Calculated properties

r²SCAN run on HfC in No. 160 finished: unit cell volume (hexagonal axes) = 1039 Å³, number of atoms in the cell = 66
r²SCAN run on PtSr3N2S2 in No. 8 finished: unit cell volume = 4120 Å³, number of formula units Z = 20
PET-OMAD-S (machine-learned potential) run on GaN in No. 36 finished: unit cell volume (Z = 4) = 91.05 Å³
r²SCAN run on MoW in No. 65 finished: cell volume V (4 atoms) = 63.11 Å³